Calculated properties

Formula	Symmetry	Functional	Result
CuAg₅Ga₄	C2/m, no. 12	r2SCAN meta-GGA	volume of the conventional unit cell 337.2 Å³; number of atoms in the cell 20
LaPt₂Al₃	Cmcm, no. 63	r2SCAN meta-GGA	cell volume V 459.4 Å³; number of formula units Z 4